DFT results

At the r²SCAN level, CuGaSiSe4 [I-4] shows a band gap's slope at 300 K of -0.62 meV/K, a band gap's zero point shift of -94 meV, a band gap's shift at 300 K of -227 meV, a band gap's change from 0 to 300 K of -133 meV and a mean electronic permittivity of 7.50.

At the r²SCAN level, wurtzite AlN [P6_3mc, #186] shows a band gap's slope at 300 K (by vibrations at a fixed lattice) of -0.43 meV/K, a band gap's zero point shift (by vibrations at a fixed lattice) of -389 meV and a band gap's shift at 300 K (by vibrations at a fixed lattice) of -451 meV.

At the r²SCAN level, Hg1 Se4 Zn3 [Pmn2_1, #31] shows a band gap's slope at 300 K (by vibrations at a fixed lattice) of -0.19 meV/K, a band gap's zero point shift (by vibrations at a fixed lattice) of -49 meV and a band gap's shift at 300 K (by vibrations at a fixed lattice) of -89 meV.

According to r²SCAN, α-ZnP2 [P43212] has a band gap's slope at 300 K (by thermal expansion) of 0.03 meV/K, a band gap's zero point shift (by thermal expansion) of 8 meV and a band gap's shift at 300 K (by thermal expansion) of 13 meV.